Computed values

DD-RSH-CAM gives the point defect V_{Cs} in trigonal CsK2Ho(PO4)2 (P-3m1) (remark: further charges may be stable; 4f levels left out) an ε(1−/0) − Ev of 2.38 eV and an Ec − ε(1−/0) of 6.90 eV.